First-principles data

Within r2SCANh, wolframite-type WZnO4 is found to have a TD of 403 K.
Within r²SCAN, Ba2BiF8 (space group Imm2) is found to have a per-axis rms displacement of Ba atoms from equilibrium at 298 K of 0.101 Å, a per-axis rms displacement of Bi atoms from equilibrium at 298 K of 0.120 Å and a per-axis rms displacement of F atoms from equilibrium at 298 K of 0.141 Å.
Within r²SCAN, MgRh2NiC (space group P4/mmm) (-2.4% biaxial strain in the (110) plane) is found to have an out-of-plane strain ε⊥ for the (110) orientation of 2.121 %.
trigonal PuPbLiCl6 (space group P-31c, no. 163) was studied in r2SCAN+rVV10, where its magnetization equals 0.24 T.